Computed values

With r2SCAN meta-GGA, we obtain for HgZnO2 [No. 15] (ε_biax = -3% in the (001) plane) a maximum distance from Hg to its first-shell neighbors of 2.008 Å.